Simulation summary

Compound; Space group; Method; Strain at the best simple match to MgAl2O4(001) that keeps its symmetry [%]
Mn3Ni4Al; Im-3m; r²SCAN; 1.7